Computed values

Compound & Space group & Functional & Result \\
\hline
LuSc22MoSe24S24 & P1 & HSEsol & unit cell volume 1500 Å³; number of atoms in the cell 72; volume per atom 20.83 Å³ \\
Zr₄MoRuC₂N₂ & Pmma, no. 51 & DFT (r2SCAN) & unit cell volume 261.4 Å³; number of atoms in the cell 20 \\
KSc₂Te₄ (potassium scandium telluride) & P2/m, no. 10 & DFT (r2SCAN) & unit cell volume 250.0 Å³; number of atoms in the cell 7 \\
intermetallic EuMg₂Ag₄ & I4/mmm, no. 139 & DFT (r2SCAN) & unit cell volume 289.4 Å³; number of formula units Z 2 \\
ordered GaP₀.₅As₀.₂₅Sb₀.₂₅ & P4̄2m, no. 111 & GFN1-xTB (tight binding) & unit cell volume (8 atoms) 194.8 Å³ \\
Cd2BeSSe2 & P3m1 & HSE03 & unit cell volume 142.4 Å³; number of formula units Z 1 \\
Na₅InTe₃ (sodium indium telluride) & P2₁/c, no. 14 & r2SCANh & unit cell volume 1142 Å³; number of formula units Z 4; volume per atom 31.71 Å³ \\
Re₂O₅F & Cmmm, no. 65 & DFT (r2SCAN) & unit cell volume 216.8 Å³; number of formula units Z 2; volume per atom 13.55 Å³ \\
ZnTe (zinc telluride) & - & DFT (PBEsol) & unit cell volume (Z = 4) 223.5 Å³; volume per atom 27.94 Å³ \\
SnCSi & P3m1 & PET-OMAD-S (machine-learned potential) & unit cell volume (Z = 4) 214.7 Å³ \\
YSc₂Te₄ (yttrium scandium telluride) & Cmcm, no. 63 & r2SCAN+rVV10 & unit cell volume (Z = 4) 808.4 Å³ \\
intermetallic Tb₂CuAuZn₂ & Pmc2₁, no. 26 & DFT (PBE) & unit cell volume (Z = 2) 240.0 Å³ \\
MgCdZn₂O₄ (magnesium cadmium zinc oxide) & Pm, no. 6 & DFT (PBE) & unit cell volume 107.6 Å³; number of formula units Z 1; volume per atom 13.45 Å³ \\
MgAl₂S₄ (magnesium aluminum sulfide) & R3̄m, no. 166 & rev-vdW-DF2 & unit cell volume (hexagonal axes) 433.9 Å³; number of atoms in the cell 21 \\
Zr₂C (zirconium carbide) & P3̄m1, no. 164 & r2SCAN+SOC & unit cell volume (3 atoms) 52.38 Å³ \\
MoRuSe₂Te₂ & P2/m, no. 10 & DFT (LDA) & unit cell volume 127.5 Å³; number of formula units Z 1 \\
Zr8NiCu3 & P4/mmm & DFT (r2SCAN) & unit cell volume 229.2 Å³; number of formula units Z 1 \\
Mg4Pt2GaSi & P-6m2 & r2SCAN+rVV10 & unit cell volume (8 atoms) 137.1 Å³ \\
BaFeTe₃ (barium iron telluride) & P1, no. 1 & DFT (r2SCAN) & unit cell volume 1449 Å³; number of formula units Z 8 \\
intermetallic Co₂Au₁₀In₃Sn & Cm, no. 8 & PET-OMat-S (machine-learned potential) & unit cell volume 580.9 Å³; number of formula units Z 2 \\
Na₂ZnSi₅ (sodium zinc silicide) & I4̄2d, no. 122 & DFT (PBE) & unit cell volume (32 atoms) 616.6 Å³ \\
Ta₂PdRu₅Si₄ (tantalum palladium ruthenium silicide) & I4/mmm, no. 139 & HISS & unit cell volume (24 atoms) 321.7 Å³ \\
AgCdVO₄ (silver cadmium vanadium oxide) & Pnma, no. 62 & DFT (r2SCAN) & unit cell volume 374.6 Å³; number of formula units Z 4 \\
CsK2LaI6 & R3 & hybrid DFT (HSE06) & unit cell volume (hexagonal axes) 1633 Å³; number of formula units Z 3 \\
pyrochlore La2Ti2O7 & Fd-3m & DFT (PBE) & unit cell volume (88 atoms) 1152 Å³ \\
Ag₂InSbO₆ & Cccm, no. 66 & r2SCAN+rVV10 & unit cell volume (40 atoms) 512.4 Å³ \\
B1 SrSe & - & DFT (PBE) & unit cell volume (8 atoms) 250.4 Å³ \\
SrNiCl6 & R-3 & hybrid DFT (HSE06) & unit cell volume (hexagonal axes) 601.7 Å³; number of formula units Z 3; volume per atom 25.07 Å³ \\
Hg₅Re₂O₁₀ (mercury rhenium oxide) & P2₁/c, no. 14 & r2SCAN+rVV10 & unit cell volume (Z = 2) 581.4 Å³ \\
double perovskite Ba₂InTaO₆ & - & r2SCAN+rVV10 & unit cell volume (40 atoms) 567.2 Å³ \\
Mg2Al4ZrSiN8 & P1 & DFT (r2SCAN) & unit cell volume 180.3 Å³; number of atoms in the cell 16 \\
AgCuSb2Se4 & P21/m & r2SCAN+D4 & unit cell volume 401.8 Å³; number of atoms in the cell 16 \\